Simulation summary

Within r²SCAN, TlZrB [P6₃/mmc] is found to have a unit cell volume (Z = 4) of 204.5 Å³.

Within PBEsol, LiBSe₂ [I4̄2d] is found to have a cell volume V (16 atoms) of 279.1 Å³.

HfLu₂MgO₆ [R3̄] was studied in HSE06, where its unit-cell volume (hexagonal axes) equals 376.4 Å³ and its number of formula units Z equals 3.

Ti₄Hf₁₅C₁₆As₄ [P3̄m1] was studied in r2SCAN+rVV10, where its cell volume V equals 511.7 Å³ and its number of formula units Z equals 1.

Pt₃Se₄Te₂ [C2/m] was studied in PBE, where its cell volume V equals 427.8 Å³ and its number of atoms in the cell equals 18.

ordered GeTe₀.₇₅S₀.₂₅ [C2/m] was studied in r2SCAN+rVV10, where its unit cell volume (32 atoms) equals 857.0 Å³.

Within OFR2, Au3GeBi2 [I4/mmm] is found to have a conventional cell volume (Z = 2) of 275.3 Å³.

LiSi2P3 [Imm2] was studied in r²SCAN, where its unit cell volume (12 atoms) equals 227.9 Å³.

Within PET-MAD-S 1.6 (machine-learned potential), ZnLa [Pm3̄m] is found to have a volume of the conventional unit cell of 52.45 Å³ and a number of atoms in the cell of 2.

bcc Cr was studied in PBE, where its cell volume V equals 23.10 Å³ and its number of atoms in the cell equals 2.

ordered In₂.₅Ga₀.₅Bi [Pbam] was studied in r2SCAN+rVV10, where its unit cell volume (16 atoms) equals 425.9 Å³ and its volume per atom equals 26.62 Å³.

Within r²SCAN, Ga₄Pd₆La [P6̄m2] is found to have a unit cell volume (11 atoms) of 183.4 Å³.

L12 Ir₃Ti was studied in PBEsol, where its unit-cell volume (4 atoms) equals 56.32 Å³.

Within r²SCAN, MnAcSi [P6₃/mmc] is found to have a volume of the conventional unit cell of 152.1 Å³ and a number of formula units Z of 2.

Sn₂Ra [P3̄m1] was studied in r²SCAN, where its unit cell volume (Z = 1) equals 114.2 Å³.

Within r2SCAN+rVV10, Ru₄CSi₃ [R3] is found to have a cell volume (hexagonal axes) of 299.5 Å³, a number of atoms in the cell of 24 and a volume per atom of 12.48 Å³.

Within r²SCAN, Rh₄Ce₃Si₄ [Immm] is found to have a unit-cell volume of 411.8 Å³ and a number of formula units Z of 2.

Sr4Pd3PtAs4 [C2] was studied in r²SCAN, where its unit cell volume equals 560.2 Å³ and its number of atoms in the cell equals 24.

Within r2SCAN+D3(BJ), HfSc₂N [Immm] is found to have a volume of the conventional unit cell (Z = 2) of 142.7 Å³.

AlVHf [P4/nmm] was studied in PBEsol, where its unit cell volume equals 101.1 Å³ and its number of atoms in the cell equals 6.

Within OFR2, RuPN [Pmn2₁] is found to have a cell volume V (6 atoms) of 68.63 Å³.

Zr3TiC2Se2 [P3m1] was studied in r²SCAN, where its unit cell volume equals 125.9 Å³, its number of formula units Z equals 1 and its volume per atom equals 15.74 Å³.

Sr₅Si₂P [I4/mcm] was studied in r²SCAN, where its unit-cell volume equals 989.8 Å³ and its number of atoms in the cell equals 32.

CdSe [Fm3̄m] was studied in HSE06, where its conventional cell volume (Z = 4) equals 183.9 Å³ and its volume per atom equals 22.99 Å³.